Calculated properties

MgSnF6 (space group Fm-3m); LDA; cell volume (32 atoms) 475.0 Å³; volume per atom 14.84 Å³
Al1 As1 Bi3 Ga3 (space group Pmm2, orthorhombic); r2SCAN; unit cell volume (8 atoms) 235.9 Å³; volume per atom 29.49 Å³
K1 O2 Pr1 (space group R3̄m, rhombohedral); PBEsol; unit cell volume (hexagonal axes, 12 atoms) 204.6 Å³; volume per atom 17.05 Å³
Ba5Mg4Au4 (space group I4/m); r2SCAN; unit-cell volume (Z = 2) 800.3 Å³; volume per atom 30.78 Å³
B2 N1 Sb1 (space group R3m, rhombohedral); r2SCAN; unit cell volume (hexagonal axes, Z = 6) 292.4 Å³; volume per atom 12.18 Å³
Ni1 Pt3 Si4 (space group Pm, monoclinic); MACE-MPA-0 (machine-learned potential); unit cell volume (Z = 1) 115.9 Å³
N1 Nb3 Pt2 (space group P4₁32, cubic); r2SCAN; cell volume V (Z = 4) 347.0 Å³
Na2 S3 Sb2 Se1 (space group Pm, monoclinic); r2SCAN; volume of the unit cell 190.3 Å³; number of formula units Z 1; volume per atom 23.78 Å³